orthorhombic Mg2ZnSeS2 (space group No. 36) was studied in r2SCAN, where its volume of the unit cell (24 atoms) equals 546.0 Å³. Within Stillinger-Weber (force field), hexagonal Cd3S2Se (space group No. 186) is found to have a volume of the unit cell (12 atoms) of 309.1 Å³ and a volume per atom of 25.76 Å³. Within r2SCAN, tetragonal Mo2C (space group No. 140) is found to have a volume of the unit cell of 141.2 Å³, a number of atoms in the cell of 12 and a volume per atom of 11.76 Å³. Pb3ZrTi2O9 (space group Cmm2) was studied in SevenNet-0 (machine-learned potential), where its volume of the unit cell (30 atoms) equals 426.4 Å³. orthorhombic CsIF6 (space group No. 63) was studied in PBE, where its volume of the unit cell (32 atoms) equals 1201 Å³. Within r²SCAN+SOC, antifluorite Li2Se (space group No. 225) is found to have a volume of the unit cell of 214.8 Å³ and a number of formula units Z of 4. Within r²SCAN+U, tetragonal Bi2NiCoO6 (space group No. 107) is found to have a volume of the unit cell of 251.2 Å³ and a number of formula units Z of 2. Bi7Se11 (space group R-3m) was studied in r²SCAN+rVV10, where its volume of the unit cell (hexagonal axes, Z = 3) equals 1569 Å³. Within r²SCAN+rVV10, ScBe3P3 (space group P63/mmc) is found to have a volume of the unit cell of 207.8 Å³ and a number of atoms in the cell of 14. Within PBEsol, MgIr2Ge (space group Fm-3m) is found to have a volume of the unit cell of 224.9 Å³, a number of atoms in the cell of 16 and a volume per atom of 14.06 Å³. monoclinic NaBiP2Se6 (space group No. 4) was studied in r2SCAN, where its volume of the unit cell equals 525.0 Å³ and its number of formula units Z equals 2. ScTe (space group Fm-3m) was studied in r2SCAN, where its volume of the unit cell (Z = 4) equals 204.2 Å³.